First-principles data

Cs2NaMnF6 (I4/mmm) by r2SCAN+U -> average Cs Bader charge 0.92 e, average Na Bader charge 0.91 e, average Mn Bader charge 2.03 e, average F Bader charge -0.80 e
BaCu2Zn (R-3m) by r2SCAN -> average Ba Bader charge 1.14 e, average Cu Bader charge -0.49 e, average Zn Bader charge -0.17 e